Computed values

Calculations on rhombohedral Ga3AlAs3P [#160] with HSE yield a unit cell volume (hexagonal axes) of 535.1 Å³ and a number of formula units Z of 3.
Calculations on Li4HfS4 [I-42m] with r²SCAN yield a cell volume of 393.0 Å³, a number of formula units Z of 2 and a volume per atom of 21.83 Å³.